{"compound": "intermetallic Mo4Pd3Pt", "space_group": "No. 42", "method": "DFT-r2SCAN", "cell volume [Å³]": 482.0, "number of atoms in the cell": 32}
{"compound": "ZrPtGe", "space_group": "F-43m", "method": "DFT-PBE", "cell volume [Å³]": 238.7, "number of formula units Z": 4}